Simulation summary

compound & space group & functional & intensity reflection coefficient at 450 nm [%] & intensity reflection coefficient at 550 nm [%] & intensity reflection coefficient at 633 nm [%] & intensity reflection coefficient at 650 nm [%] \\
\hline
Ti2MoCo & Fm-3m & r²SCAN & 60 & 58 & 56 & 56 \\